Computed values

We ran r2SCAN+rVV10 on TaNi2(001) on top of Ba3Nb2O8(0001) and found that its shortest interfacial contact distance is 1.97 Å and its interface dipole Δ is 4.16 eV. When GdSb(100) on top of PbS(100) is calculated with r2SCAN+rVV10, the shortest interfacial contact distance is 2.79 Å and the interface dipole Δ is 0.597 eV. When WN(10-10) on top of Bi12SiO20(110) is calculated with r2SCAN+rVV10, the shortest interfacial contact distance is 2.78 Å and the interface dipole Δ is 0.28 eV. When Cu3TaS4(110) on top of BiTaO4(010) is calculated with r2SCAN+rVV10, the shortest interfacial contact distance is 1.85 Å. When HfSiS(001) on top of Cu2ZnSiS4(010) is calculated with r2SCAN+rVV10, the shortest interfacial contact distance is 2.32 Å and the interface dipole Δ is 0.15 eV. When PtSn2(111) on top of Li3As(0001) is calculated with r2SCAN+rVV10, the shortest interfacial contact distance is 2.63 Å and the interface dipole Δ is 2.49 eV. When NdCd(100) on top of MgCO3(10-14) is calculated with r2SCAN+rVV10, the shortest interfacial contact distance is 2.43 Å and the interface dipole Δ is 0.20 eV. We ran r2SCAN+rVV10 on V2AlC(0001) on top of AlGaAs2(100) [zincblende (110)] and found that its shortest interfacial contact distance is 2.35 Å and its interface dipole Δ is 0.538 eV.